{"compound": "Mn5Rh6Ge", "space_group": "Immm", "method": "r2SCAN", "average Bader charge of Mn [e]": 0.83, "average Bader charge of Rh [e]": -0.75, "average Bader charge of Ge [e]": 0.37}
{"compound": "BiF3 (bismuth trifluoride)", "space_group": "Imm2, orthorhombic", "method": "r2SCAN+rVV10", "average Bader charge of Bi [e]": 2.28, "average Bader charge of F [e]": -0.76}
{"compound": "Fr2Pd3NpS6", "space_group": "Fmmm, orthorhombic", "method": "r2SCAN+rVV10", "average Bader charge of Fr [e]": 0.85, "average Bader charge of Pd [e]": 0.29, "average Bader charge of Np [e]": 1.98, "average Bader charge of S [e]": -0.75}
{"compound": "PtRhF6", "space_group": "P-1, triclinic", "method": "r2SCAN", "average Bader charge of Pt [e]": 1.70, "average Bader charge of Rh [e]": 1.72, "average Bader charge of F [e]": -0.57}
{"compound": "ScCoSn2", "space_group": "Cmcm", "method": "r2SCAN", "average Bader charge of Sc [e]": 1.49, "average Bader charge of Co [e]": -0.74, "average Bader charge of Sn [e]": -0.38}
{"compound": "PtGa3", "space_group": "Cmcm, orthorhombic", "method": "r2SCAN", "average Bader charge of Pt [e]": -1.36, "average Bader charge of Ga [e]": 0.45}
{"compound": "Ag2FeGeSe4", "space_group": "Pmn21, orthorhombic", "method": "r2SCAN", "average Bader charge of Ag [e]": 0.35, "average Bader charge of Fe [e]": 0.96, "average Bader charge of Ge [e]": 1.00, "average Bader charge of Se [e]": -0.66}
{"compound": "KLaI4", "space_group": "P2/m, monoclinic", "method": "r2SCAN+rVV10", "average Bader charge of K [e]": 0.82, "average Bader charge of La [e]": 1.90, "average Bader charge of I [e]": -0.68}
{"compound": "TaNb6W5", "space_group": "Immm, orthorhombic", "method": "r2SCAN", "average Bader charge of Ta [e]": 0.14, "average Bader charge of Nb [e]": 0.59, "average Bader charge of W [e]": -0.74}
{"compound": "C7H6MnN4O2", "space_group": "P21/c, monoclinic", "method": "r2SCAN+rVV10", "average Bader charge of Mn [e]": 1.57, "average Bader charge of C [e]": 0.27, "average Bader charge of O [e]": -1.30, "average Bader charge of N [e]": -0.51, "average Bader charge of H [e]": 0.20}
{"compound": "FrIF6", "space_group": "R-3", "method": "r2SCAN", "average Bader charge of Fr [e]": 0.98, "average Bader charge of I [e]": 3.10, "average Bader charge of F [e]": -0.68}
{"compound": "Y3Cu4Sn2Si2", "space_group": "Immm, orthorhombic", "method": "r2SCAN", "average Bader charge of Y [e]": 1.66, "average Bader charge of Cu [e]": -0.45, "average Bader charge of Sn [e]": -0.57, "average Bader charge of Si [e]": -1.02}